Computed values

non-crystalline O-In-Ga-Zn (14.3 at.% In, 14.3 at.% Ga and 14.3 at.% Zn, balance O), Li<sub>Zn</sub>, mean across sites by hybrid DFT (HSE06) (remark: this method missed its lab check; a learned potential made the glass; only 1 of 6 sites gave a value) => -1 → 0 charge transition level above the valence band top, atoms fixed in the relaxed structure of charge state -1 -0.19 eV, E<sub>CBM</sub> − ε<sub>vert</sub>(-1→0) 2.69 eV
non-crystalline O-Al (40 at.% Al, balance O), Ti<sub>Al</sub>, mean across sites by hybrid DFT (HSE06) (remark: this method missed its lab check; a learned potential made the glass) => +1 → 0 charge transition level above the valence band top, atoms fixed in the relaxed structure of charge state +1 4.84 eV, E<sub>CBM</sub> − ε<sub>vert</sub>(+1→0) 0.63 eV, 0 → +1 charge transition level above the valence band top, atoms fixed in the relaxed structure of charge state 0 1.76 eV, E<sub>CBM</sub> − ε<sub>vert</sub>(0→+1) 3.71 eV, -1 → 0 charge transition level above the valence band top, atoms fixed in the relaxed structure of charge state -1 3.47 eV, E<sub>CBM</sub> − ε<sub>vert</sub>(-1→0) 1.99 eV